trigonal TiMo₃S₂Se₆ (space group P3m1, #156), under biaxial strain of -4.5% in the (0001) plane / sX-LDA / density of states within about 0.4 eV of the Fermi level: 0.132 states/eV per atom
Zr2Ti2VN5 (space group R-3m), Sn substituting for Zr, 1 in 8 / HSE06 hybrid DFT (remark: doubtful: the cell isn't fully relaxed) / density of states within about 0.4 eV of the Fermi level: 0.276 states/eV per atom